Within r2SCAN+rVV10, In₂Se₅ [C2/m] is found to have a cell volume V (14 atoms) of 381.4 Å³.

Within HSE06, MgCdSc₃Ag [I4/mmm] is found to have a cell volume V (24 atoms) of 520.4 Å³.

Within PET-OMat-S (machine-learned potential), WTeO₆ [P4mm] (remark: doubtful) is found to have a cell volume V (8 atoms) of 112.6 Å³ and a volume per atom of 14.08 Å³.

La₄Bi₃ [I4̄3d] was studied in r²SCAN, where its cell volume V (Z = 4) equals 975.8 Å³ and its volume per atom equals 34.85 Å³.

CrPd₇Si [P4/nmm] was studied in r²SCAN, where its cell volume V (Z = 2) equals 270.4 Å³.

Within r²SCAN, Ca₂TiO₄ [I4/mmm] is found to have a cell volume V of 174.3 Å³ and a number of formula units Z of 2.

Ti₄Ga₂CN [P3̄m1] was studied in PBEsol, where its cell volume V equals 104.0 Å³ and its number of formula units Z equals 1.

LiGeO₂F [P2₁/m] was studied in r2SCAN+rVV10, where its cell volume V (50 atoms) equals 438.5 Å³ and its volume per atom equals 8.770 Å³.

RuNi2Si4 [R-3m] was studied in r²SCAN, where its cell volume V (hexagonal axes) equals 279.4 Å³ and its number of atoms in the cell equals 21.

Within rVV10, NbTiMoS₆ [P3m1] is found to have a cell volume V of 173.4 Å³ and a number of atoms in the cell of 9.

Within PBE, HoS₂ [P2₁/c] is found to have a cell volume V of 238.9 Å³ and a number of atoms in the cell of 12.

TaAl8 [I4/mmm] was studied in r²SCAN, where its cell volume V (Z = 2) equals 288.4 Å³ and its volume per atom equals 16.02 Å³.